Calculated properties

RuGa₂ in Fddd was studied in PBE, where its conventional cell volume (Z = 8) equals 346.6 Å³.

Within r2SCAN+rVV10, thallium(III) oxychloride (TlOCl) in P4/nmm is found to have a unit cell volume (6 atoms) of 101.5 Å³.

Within r2SCAN, MnCrS₂ in Pnnm is found to have a unit-cell volume of 134.7 Å³, a number of formula units Z of 2 and a volume per atom of 16.84 Å³.

Within r2SCAN, D019 MoIr₃ is found to have a unit cell volume (Z = 2) of 115.0 Å³.

Ti3AlC2 in P63/mmc was studied in PET-OMAD-S (machine-learned potential), where its cell volume (12 atoms) equals 149.1 Å³.

HfTiSi in I4/mmm was studied in r2SCAN+SOC, where its unit cell volume (12 atoms) equals 204.5 Å³.

CoNiAl₃ in Imm2 was studied in PET-OMat-S (machine-learned potential), where its conventional cell volume equals 133.4 Å³, its number of atoms in the cell equals 10 and its volume per atom equals 13.34 Å³.

Within r2SCAN+D4, Li6Mo2I9Br3 in P-62m is found to have a cell volume of 599.4 Å³ and a number of formula units Z of 1.

Na₂Li₇As₃ in P4/mmm was studied in r2SCAN, where its cell volume equals 752.2 Å³ and its number of atoms in the cell equals 48.

BaSr2SnS4 in Imma was studied in r2SCAN+rVV10, where its unit-cell volume equals 897.0 Å³, its number of atoms in the cell equals 32 and its volume per atom equals 28.03 Å³.

GaAlPSb in R3m was studied in PBE, where its unit cell volume (hexagonal axes) equals 301.5 Å³, its number of formula units Z equals 3 and its volume per atom equals 25.13 Å³.

SrIr₃Ge₂ in P6/mmm was studied in r2SCAN, where its volume of the unit cell equals 106.4 Å³ and its number of atoms in the cell equals 6.